Calculated properties

Calculations on CuRuO3 (space group P21/c) with r2SCAN meta-GGA yield a unit cell volume (Z = 4) of 212.0 Å³.